Task: estimate the r2SCAN+rVV10 with HSE06 band edges result for F-43m BN(110) on F-43m TiCoSb(110).
Answer: VBO (film − the substrate) -1.95 eV and CBO (film − the substrate) 2.44 eV